Formula, Functional, Result
2D heterostructure YOBr/BiOBr, HSE06 with r2SCAN's spin-orbit shift, computed bandgap of BiOBr 3.08 eV; computed bandgap of YOBr 5.89 eV
2D heterostructure MgI₂/WTeS, HSE06 with r2SCAN's spin-orbit shift, computed bandgap of WTeS 1.65 eV; computed bandgap of MgI₂ 4.25 eV
MoTeS on MoSe2, HSE06 with r2SCAN's spin-orbit shift, computed bandgap of MoSe₂ 1.79 eV; computed bandgap of MoTeS 1.49 eV
GaTe on ZrNI, HSE06 with r2SCAN's spin-orbit shift, computed bandgap of ZrNI 1.17 eV; computed bandgap of GaTe 2.11 eV